Calculations on MnAu2 (I4/mmm) with DFT-r2SCAN yield a heat capacity at constant volume (50 K) of 36.0 J/(mol K), a heat capacity at constant volume (100 K) of 58.8 J/(mol K), a heat capacity at constant volume (200 K) of 69.9 J/(mol K), a heat capacity at constant volume (298 K) of 72.6 J/(mol K), a heat capacity at constant volume (600 K) of 74.4 J/(mol K) and a heat capacity at constant volume (1000 K) of 74.7 J/(mol K).

Calculations on Hf2Ni2Rh4B (I4/mmm) with DFT-r2SCAN yield a ΔE_hull of 0.0 meV atom⁻¹, an E_coh of 6.37 eV atom⁻¹, an electronic density of states at the Fermi level N(EF) of 0.54 per eV per atom, a bare Sommerfeld coefficient of 11.34 mJ/(mol K²), a crystal density of 12.3 g cm⁻³ and a ΔEf with SOC of -0.818 eV atom⁻¹.

With PBEsol+DMFT, we obtain for TiMnCoGa (F-43m) (-1.6% biaxial strain in the (001) plane) a γ of 43.68 mJ/(mol K²).

With DFT-r2SCAN, we obtain for Sc4FeSb (C2/c) a ΔE_hull of 80 meV atom⁻¹, an E_coh of 4.30 eV atom⁻¹, an electronic density of states at the Fermi level N(EF) of 0.56 per eV per atom, a bare Sommerfeld coefficient of 7.86 mJ/(mol K²), a crystal density of 4.50 g cm⁻³ and a ΔEf with SOC of -0.411 eV atom⁻¹.

With r2SCAN+rVV10, we obtain for Cd5TeSe4 (P3m1) a heat capacity at constant volume (50 K) of 116 J/(mol K), a heat capacity at constant volume (100 K) of 191 J/(mol K), a heat capacity at constant volume (200 K) of 232 J/(mol K), a heat capacity at constant volume (298 K) of 241 J/(mol K), a heat capacity at constant volume (600 K) of 247 J/(mol K) and a heat capacity at constant volume (1000 K) of 249 J/(mol K).

Experiment gives Ag (native silver, Fm-3m) a standard entropy of 42.55 J/(mol K) (298 K). Calculations on 4H-Ag (P63/mmc) with DFT-r2SCAN yield a phonon entropy Sph(50 K) of 6.6 J/(mol K), a phonon entropy Sph(100 K) of 18.3 J/(mol K), a phonon entropy Sph(200 K) of 33.8 J/(mol K), a phonon entropy Sph(298 K) of 43.4 J/(mol K), a phonon entropy Sph(600 K) of 60.7 J/(mol K) and a phonon entropy Sph(1000 K) of 73.4 J/(mol K).

With DFT-r2SCAN, we obtain for Ba3Hg10In (Immm) a ΔE_hull of 1 meV atom⁻¹, an E_coh of 1.40 eV atom⁻¹, an electronic density of states at the Fermi level N(EF) of 0.45 per eV per atom, a bare Sommerfeld coefficient of 14.8 mJ/(mol K²), a crystal density of 10.45 g cm⁻³ and a ΔEf with SOC of -0.500 eV atom⁻¹.

With r2SCAN+rVV10, we obtain for amorphous Al55Ca26Si19 oxide (remark: a learned potential made the glass) a lattice vibrational entropy at room temperature of 1.86 k_B per atom and a zero-point energy (ZPE) of 86.8 meV atom⁻¹.

With r2SCAN+rVV10, we obtain for InSbTe2 (R3m) a ΔE_hull of 135 meV atom⁻¹, an E_coh of 2.77 eV atom⁻¹, an electronic density of states at the Fermi level N(EF) of 0.05 per eV per atom, a bare Sommerfeld coefficient of 0.44 mJ/(mol K²), a crystal density of 6.24 g cm⁻³ and a ΔEf with SOC of -0.146 eV atom⁻¹.

With DFT-r2SCAN, we obtain for TiTa2Si2 (P4/mbm) a ΔE_hull of 5 meV atom⁻¹, an E_coh of 6.71 eV atom⁻¹, an electronic density of states at the Fermi level N(EF) of 0.23 per eV per atom, a bare Sommerfeld coefficient of 2.75 mJ/(mol K²), a crystal density of 10.09 g cm⁻³ and a ΔEf with SOC of -0.725 eV atom⁻¹.

Calculations on Sr2SnIrO6 (P21/c) with DFT-r2SCAN yield a heat capacity at constant volume (50 K) of 37 J/(mol K), a heat capacity at constant volume (100 K) of 97 J/(mol K), a heat capacity at constant volume (200 K) of 169 J/(mol K), a heat capacity at constant volume (298 K) of 203 J/(mol K), a heat capacity at constant volume (600 K) of 235 J/(mol K) and a heat capacity at constant volume (1000 K) of 244 J/(mol K).

With DFT-r2SCAN, we obtain for amorphous W76Al24 alloy (at.%) (remark: a learned potential made the glass; some cells are partly ordered) a density of states N(EF) of 0.56 per eV per atom and a noninteracting Sommerfeld coefficient of 1.6 ×10⁻⁴ k_B/K per atom.

Calculations on the Ta2MnFe(110) surface (P4/mmm) (8.6 Å film) with PBEsol+DMFT yield a γ of 21.104 mJ/(mol K²).

Calculations on ZnTa2O6 (P321) with DFT-r2SCAN yield a phonon entropy Sph(50 K) of 10.8 J/(mol K), a phonon entropy Sph(100 K) of 41.4 J/(mol K), a phonon entropy Sph(200 K) of 111.6 J/(mol K), a phonon entropy Sph(298 K) of 172.8 J/(mol K), a phonon entropy Sph(600 K) of 306.9 J/(mol K) and a phonon entropy Sph(1000 K) of 415.8 J/(mol K).

With DFT-r2SCAN, we obtain for TiCrGe (P-62m) a ΔE_hull of 8 meV atom⁻¹, an E_coh of 4.46 eV atom⁻¹, an electronic density of states at the Fermi level N(EF) of 0.42 per eV per atom, a bare Sommerfeld coefficient of 3.00 mJ/(mol K²) and a crystal density of 6.34 g cm⁻³.

With DFT-r2SCAN, we obtain for Ni4Ga3 (R-3) a ΔE_hull of 42 meV atom⁻¹, an E_coh of 4.21 eV atom⁻¹, an electronic density of states at the Fermi level N(EF) of 0.52 per eV per atom, a bare Sommerfeld coefficient of 8.61 mJ/(mol K²) and a crystal density of 9.00 g cm⁻³.

Calculations on the (010) surface of V4Ni2P3 (Amm2) (5.2 Å film) with PBEsol+DMFT yield a γ of 49.383 mJ/(mol K²).

Calculations on Ca2Ag2Ge (C2/c) with DFT-r2SCAN yield a ΔE_hull of 55 meV atom⁻¹, an E_coh of 3.18 eV atom⁻¹, an electronic density of states at the Fermi level N(EF) of 0.19 per eV per atom, a bare Sommerfeld coefficient of 2.30 mJ/(mol K²) and a crystal density of 5.37 g cm⁻³.

With DFT-r2SCAN, we obtain for Sc4CoCu2Ga (R-3m) a ΔE_hull of 22 meV atom⁻¹, an E_coh of 4.31 eV atom⁻¹, an electronic density of states at the Fermi level N(EF) of 0.65 per eV per atom, a bare Sommerfeld coefficient of 12.16 mJ/(mol K²) and a crystal density of 5.29 g cm⁻³.

Calculations on HfZr3Cu2 (P4/mmm) with DFT-r2SCAN yield a ΔE_hull of 59 meV atom⁻¹, an E_coh of 5.28 eV atom⁻¹, an electronic density of states at the Fermi level N(EF) of 0.83 per eV per atom, a bare Sommerfeld coefficient of 11.82 mJ/(mol K²), a crystal density of 8.39 g cm⁻³ and a ΔEf with SOC of -0.079 eV atom⁻¹.

With DFT-r2SCAN, we obtain for NiRh3Ga4 (Fmmm) a ΔE_hull of 44 meV atom⁻¹, an E_coh of 4.64 eV atom⁻¹, an electronic density of states at the Fermi level N(EF) of 0.37 per eV per atom, a bare Sommerfeld coefficient of 6.96 mJ/(mol K²) and a crystal density of 10.14 g cm⁻³.

With PET-MAD, harmonic, on a structure that the potential relaxed and DFT didn't, we obtain for LaAl3Te6 (C2/c) an upper-to-lower edge frequency ratio of the lowest phonon band gap (machine-learning potential, 1 if no gap) of 1.67, a zero-point vibrational energy (ZPVE) from a machine-learning interatomic potential of 27.7 meV atom⁻¹ and a vibrational entropy at 298 K from a machine-learning potential of 404 J/(mol K).

Calculations on ZnC4O4·2H2O (C2/c) with DFT-r2SCAN yield a heat capacity at constant volume (50 K) of 40 J/(mol K), a heat capacity at constant volume (100 K) of 96 J/(mol K), a heat capacity at constant volume (200 K) of 160 J/(mol K), a heat capacity at constant volume (298 K) of 202 J/(mol K), a heat capacity at constant volume (600 K) of 273 J/(mol K) and a heat capacity at constant volume (1000 K) of 315 J/(mol K).

With DFT-r2SCAN, we obtain for Mg4Zn (I4/m) a ΔE_hull of 40 meV atom⁻¹, an E_coh of 1.67 eV atom⁻¹, an electronic density of states at the Fermi level N(EF) of 0.36 per eV per atom, a bare Sommerfeld coefficient of 4.25 mJ/(mol K²) and a crystal density of 2.63 g cm⁻³.

Calculations on CrPt6Cu (P4/mmm) with DFT-r2SCAN yield a ΔE_hull of 0.0 meV atom⁻¹, an E_coh of 5.43 eV atom⁻¹, an electronic density of states at the Fermi level N(EF) of 1.08 per eV per atom, a bare Sommerfeld coefficient of 20.48 mJ/(mol K²), a crystal density of 18.3 g cm⁻³ and a ΔEf with SOC of -0.228 eV atom⁻¹.

With DFT-r2SCAN, we obtain for Gd3Co2Ge3 (Cmcm) a ΔE_hull of 17 meV atom⁻¹, an E_coh of 4.82 eV atom⁻¹, an electronic density of states at the Fermi level N(EF) of 0.32 per eV per atom, a bare Sommerfeld coefficient of 6.00 mJ/(mol K²) and a crystal density of 8.53 g cm⁻³.

Calculations on La4Ce3AcN8 (R-3m) with DFT-r2SCAN yield a ΔE_hull of 28 meV atom⁻¹, an E_coh of 5.88 eV atom⁻¹, an electronic density of states at the Fermi level N(EF) of 0.58 per eV per atom, a bare Sommerfeld coefficient of 21.9 mJ/(mol K²), a crystal density of 7.58 g cm⁻³ and a ΔEf with SOC of -1.543 eV atom⁻¹.

Calculations on Ba3V2O8 (R-3m) with a learned potential, harmonic, on a structure that the potential relaxed and DFT didn't yield an upper-to-lower edge frequency ratio of the lowest phonon band gap (machine-learning potential, 1 if no gap) of 1.32, a zero-point vibrational energy (ZPVE) from a machine-learning interatomic potential of 62.1 meV atom⁻¹ and a vibrational entropy at 298 K from a machine-learning potential of 332 J/(mol K).

Calculations on MoCr4Al (F-43m) (+0.75% uniaxial strain along [110]) with PBEsol+DMFT yield a γ of 10.884 mJ/(mol K²).

With r2SCAN+rVV10, we obtain for AlTa2Te4 (P21/c) a ΔE_hull of 0.0 meV atom⁻¹, an E_coh of 4.82 eV atom⁻¹, an electronic density of states at the Fermi level N(EF) of 0.41 per eV per atom, a bare Sommerfeld coefficient of 6.86 mJ/(mol K²), a crystal density of 8.07 g cm⁻³ and a ΔEf with SOC of -0.463 eV atom⁻¹.

Calculations on BaFe2(P2O7)F2 (Pmmn) with r2SCAN+U yield a phonon entropy Sph(50 K) of 21 J/(mol K), a phonon entropy Sph(100 K) of 78 J/(mol K), a phonon entropy Sph(200 K) of 192 J/(mol K), a phonon entropy Sph(298 K) of 283 J/(mol K), a phonon entropy Sph(600 K) of 482 J/(mol K) and a phonon entropy Sph(1000 K) of 647 J/(mol K).

Measurements on Sr2Nb2O7 (Cmc21) find a heat capacity of 216.6 J/(mol K) (298.15 K). Calculations on Sr2Nb2O7 (C2/m) with DFT-r2SCAN yield a heat capacity at constant volume (50 K) of 48 J/(mol K), a heat capacity at constant volume (100 K) of 109 J/(mol K), a heat capacity at constant volume (200 K) of 179 J/(mol K), a heat capacity at constant volume (298 K) of 214 J/(mol K), a heat capacity at constant volume (600 K) of 254 J/(mol K) and a heat capacity at constant volume (1000 K) of 266 J/(mol K).